First-principles data

According to DFT-r2SCAN, tetragonal CuMn3Ra2As3Te in P4/nmm has a magnetic moment of 0.00 μB per formula unit. According to r2SCAN+rVV10, AgHgOBr in Pmma has a magnetic moment per formula unit of 0.00 μB. At the DFT-r2SCAN level, SrIr2 in Fd-3m shows a magnetic moment of 0.49 μB/formula unit. According to DFT-r2SCAN, orthorhombic ZnSr3Na3 in Imm2 has a total magnetic moment per formula unit of 0.00 μB. At the DFT-HSE06 level, orthorhombic CoCu in Pmma (remark: another spin order may be lower) shows a net magnetic moment of 2.13 μB per formula unit. According to optB88-vdW+U, cubic MnUBa2O6 in Fm-3m (remark: doubtful: the cell isn't fully relaxed) has a net magnetic moment of 2.91 μB per formula unit. At the DFT-r2SCAN level, trigonal Zr6Sc3C8 in P-3m1 shows a total spin moment of 0.00 μB/formula unit. According to r2SCAN+U, Li9Al13Cr6O30 in P2/m has a total magnetic moment per formula unit of 0.00 μB. At the r2SCAN+rVV10 level, cubic Al4MgPr in F-43m (remark: 4f moments left out) shows a net moment per formula unit of 0.00 μB. According to PBEsol+SOC, KYCoCl6 in P312 (remark: another spin order may be lower) has a total spin moment per formula unit of 3.00 μB. According to DFT-r2SCAN, hexagonal Rh3FeY2 in P63/mmc has a magnetic moment of 0.00 μB/formula unit. At the DFT-r2SCAN level, Pd8CoCuIn6 in I4/mmm (remark: another spin order may be lower) shows a magnetic moment of 2.07 μB/formula unit.